Computed values

Crystal, Space group, System, Functional, Remark, Result
sodalite-type Mg₄P₆N₁₂S, -, "carbon-for-nitrogen substitution, optimal growth conditions for forming the defect", r2SCAN with HSE06 band edges, -, formation energy with Fermi level in mid gap 1.90 eV
Y₂PS, R-3m, -, r²SCAN, -, states at the Fermi level 0.31 per eV per atom
V₅Ru₂Fe, I4/mmm, uniaxial strain ε = -2% along [001], r²SCAN, -, mean transverse strain 0.540 %
Sc₄AuC₂Sb, P-6m2, -, r²SCAN, -, site moments (Au) 0.03 μB
SmReCo, Cmcm, -, r²SCAN, -, bulk modulus 138 GPa
YIn₂SnSe₄, P2/m, -, r2SCAN+rVV10, -, "electrons per atom (filled shells, Y 4d) 1.8; electrons per atom (filled shells, In 5s) 1.7; band centre from the Fermi level (filled shells, In 5s) -3.54 eV; electrons per atom (filled shells, In 5p) 1.2; electrons per atom (filled shells, Sn 5s) 1.9; band centre from the Fermi level (filled shells, Sn 5s) -6.08 eV"
C₁₁H₁₈Cl₂N₄OZn, P-1, -, r2SCAN+rVV10, -, calculated band gap 4.66 eV
ScMgAu₂Si₂, P-6m2, -, r²SCAN, -, quadrupole coupling size (Mg) 3.01 MHz; highest NQR line (Mg) 0.902 MHz; field gradient Vzz (Si) 4.20 ×10²¹ V/m²; field gradient's asymmetry (Si) 0.00
Sc₂ZrPt₃, Cmmm, -, r²SCAN, -, mean Bader charge (Sc) 1.68 e; mean Bader charge (Zr) 1.78 e; mean Bader charge (Pt) -1.71 e
Ga₂GeSe, I-42d, -, r²SCAN, signs depend on the cell's orientation, electrons' part of the Pockels coefficient (r63) 4.64 pm/V; electrons' part of the Pockels coefficient (r41) 4.40 pm/V
HfZrTi₂Si₈, Pm, -, LAK, doubtful: it includes the strain energy of another functional's geometry, formation energy -0.44 eV/atom
Pb8O5(PO4)2, C2/m, -, r²SCAN, -, r2SCAN gap without the coupling 2.51 eV